Computed values

Q: What does MACE-MPA-0+D3(BJ) (machine-learned potential) give for a freestanding sheet of In3GaSe4 in Cm (2-layer)?
A: The cleavage energy is 0.27 J/m2.

Q: What does SevenNet-l3i5+D3(BJ) (machine-learned potential) give for a sheet of SnSb2Se2Te2 in R3m (2 layers)?
A: The cleavage energy is 0.46 J/m2.

Q: What does PBE+D4 give for a freestanding sheet of Sb2Te3 (antimony telluride) in Pnma (1-layer-thick film)?
A: The cleavage energy is 0.44 J/m2.

Task: estimate the PET-OMat-S+D3(BJ) (machine-learned potential) result for a sheet of BiSbS3 in R3m (2 layers).
Answer: cleavage energy 0.32 J/m2

Task: estimate the PET-OMat-S+D3(BJ) (machine-learned potential) result for a sheet of Bi4Sb2Te9 in C2/m (1 layer).
Answer: cleavage energy 0.39 J/m2

Task: estimate the rVV10 result for a freestanding sheet of Bi3SbTe6 in Cm (3-layer).
Answer: cleavage energy 0.42 J/m2

Task: estimate the r2SCAN+D3(BJ) result for a sheet of InGaSe2 in Cm (2 layers).
Answer: cleavage energy 0.36 J/m2

Q: What does r2SCAN+D3(BJ) give for a freestanding sheet of CdSnS2 in R3m (3-layer)?
A: The cleavage energy is 0.36 J/m2.

Task: estimate the LDA result for a freestanding sheet of ZrSSe in P-3m1 (3-layer).
Answer: cleavage energy 0.23 J/m2

Q: What does rev-vdW-DF2 give for a freestanding sheet of Sn3Ge5S3Se5 in Pm (2-layer) (remark: doubtful)?
A: The cleavage energy is 0.45 J/m2.

Q: What does rev-vdW-DF2 give for a sheet of Hf3S2Se2Te2 in C2/m (2 layers)?
A: The cleavage energy is 0.26 J/m2.

Task: estimate the LDA result for a sheet of α-GeSe in Pnma (1 layer) (remark: doubtful).
Answer: cleavage energy 0.41 J/m2

Q: What does LDA give for a sheet of SnSb2Te4 in R-3m (1 layer)?
A: The cleavage energy is 0.32 J/m2.

Q: What does rev-vdW-DF2 give for a freestanding sheet of Sc2Ge2S5 in P-3m1 (1-layer-thick film)?
A: The cleavage energy is 0.29 J/m2.

Q: What does PBE+D3(BJ) give for a freestanding sheet of Sc2Te3 (scandium(III) telluride) in R-3m (3-layer)?
A: The cleavage energy is 0.44 J/m2.

Q: What does PBE+D3(BJ) give for a freestanding sheet of Bi2SeS2 in Pm (2-layer)?
A: The cleavage energy is 0.37 J/m2.